Calculations on Ta4BSe5 in C2/m, #12 with DFT (r2SCAN) yield a volume of the unit cell of 391.6 Å³ and a number of formula units Z of 2.
With DFT (r2SCAN), we obtain for monoclinic wolframite scandium niobate a volume of the unit cell (12 atoms) of 140.2 Å³.
With DFT (PBEsol), we obtain for MoSn in P2_13, #198 a unit cell volume of 145.3 Å³ and a number of formula units Z of 4.
Calculations on Y2NiZn in P2_1/m, #11 with DFT (PBEsol) yield a volume of the unit cell (Z = 2) of 166.0 Å³.
With hybrid DFT (HSE06), we obtain for monoclinic silver orthovanadate a cell volume V of 493.1 Å³ and a number of formula units Z of 4.
With RPBE, we obtain for fcc silver a unit cell volume of 74.72 Å³, a number of atoms in the cell of 4 and a volume per atom of 18.68 Å³.
With DFT (r2SCAN), we obtain for MgRuSi4 in I4/mcm, #140 a volume of the conventional unit cell (24 atoms) of 372.0 Å³.
With DFT (r2SCAN), we obtain for Sr4Ce4O11(O2) in Pm, #6 a volume of the conventional unit cell of 328.2 Å³, a number of atoms in the cell of 21 and a volume per atom of 15.63 Å³.
With DFT (PBEsol), we obtain for NaPdO6Br in P312 a conventional cell volume (9 atoms) of 111.9 Å³.
Calculations on Cs4RhO4 in C2/m, #12 with DFT (PBEsol) yield a volume of the unit cell (Z = 2) of 427.5 Å³.
With rVV10, we obtain for Fe7Ni2 in P-3m1 a volume of the unit cell (9 atoms) of 105.8 Å³.
With DFT (r2SCAN), we obtain for Zr5O3 in C2/c, #15 a volume of the unit cell (Z = 4) of 490.9 Å³.
Calculations on NdPt3 in Pm-3m with PET-OMat-S (machine-learned potential) yield a volume of the unit cell (Z = 1) of 73.90 Å³.
Calculations on ReMoSSe3 in P3m1, #156 with rVV10 yield a volume of the unit cell of 121.4 Å³, a number of formula units Z of 1 and a volume per atom of 20.24 Å³.
Calculations on SrGeF in R-3m, #166 with SOGGA11 (remark: doubtful: it relaxed to a cell whose proportions differ from the given one's by over 8%) yield a unit-cell volume (hexagonal axes, 18 atoms) of 429.4 Å³.
Calculations on LuCuZnS3 in R3m, #160 with DFT (r2SCAN) yield a volume of the conventional unit cell (hexagonal axes) of 748.1 Å³ and a number of formula units Z of 6.
Calculations on Cs2PbSnBr6 in P4/mmm, #123 with DFT (PBEsol) yield a unit cell volume of 392.5 Å³ and a number of formula units Z of 1.
Calculations on Zn2FeTaO6 in P2_1/m, #11 with r²SCAN+U yield a unit cell volume of 208.6 Å³, a number of formula units Z of 2 and a volume per atom of 10.43 Å³.
With DFT (PBEsol), we obtain for HfScW2Mo2 in Imm2 a volume of the unit cell (Z = 2) of 213.0 Å³.
With r²SCAN+D4, we obtain for (S2Cl3)2(SO4) in C2, #5 a conventional cell volume (30 atoms) of 663.9 Å³.
With DFT (PBE), we obtain for MgZn2Te3 in P3m1 a volume of the unit cell (6 atoms) of 186.7 Å³ and a volume per atom of 31.12 Å³.
With hybrid DFT (HSE06), we obtain for Cu3Ge in I4/mmm a unit cell volume (Z = 2) of 102.1 Å³.
With DFT (PBEsol), we obtain for MoNi in P4/mmm, #123 a unit cell volume (2 atoms) of 25.47 Å³.
Calculations on BaFCl in P4/nmm, #129 with PET-OMat-S (machine-learned potential) yield a conventional cell volume (Z = 2) of 145.9 Å³ and a volume per atom of 24.32 Å³.